Computed values

According to r2SCAN meta-GGA, monoclinic Ti<sub>4</sub>V<sub>2</sub>Ga<sub>2</sub>Ge<sub>4</sub>C<sub>3</sub> in C2 has a volume of the unit cell (60 atoms) of 829.8 Å³ and a volume per atom of 13.83 Å³.
At the r2SCAN meta-GGA level, tetragonal ordered In<sub>0.75</sub>Ga<sub>0.25</sub>As in P-4m2 shows a volume of the unit cell of 215.9 Å³, a number of atoms in the cell of 8 and a volume per atom of 26.99 Å³.
According to r2SCAN meta-GGA, trigonal NaTi<sub>2</sub>O<sub>2</sub>N in P-3m1 has a unit cell volume of 60.78 Å³ and a number of formula units Z of 1.
According to r2SCAN meta-GGA, monoclinic Pt<sub>19</sub>Ag<sub>6</sub>Au<sub>5</sub>B<sub>4</sub> in Pm has a cell volume V (Z = 1) of 512.0 Å³.
At the optB88-vdW level, L12 Pd<sub>3</sub>Au shows a conventional cell volume of 63.61 Å³ and a number of formula units Z of 1.
At the r2SCAN meta-GGA level, tetragonal Na<sub>4</sub>TeO<sub>5</sub> in I4 shows a unit cell volume of 252.8 Å³, a number of formula units Z of 2 and a volume per atom of 12.64 Å³.
At the r2SCAN meta-GGA level, orthorhombic CsRbAu<sub>2</sub>O<sub>2</sub> in Immm shows a unit cell volume of 614.9 Å³, a number of formula units Z of 4 and a volume per atom of 25.62 Å³.
At the DFT (PBEsol) level, PtCoO<sub>2</sub> delafossite shows a unit cell volume (hexagonal axes, 12 atoms) of 121.0 Å³.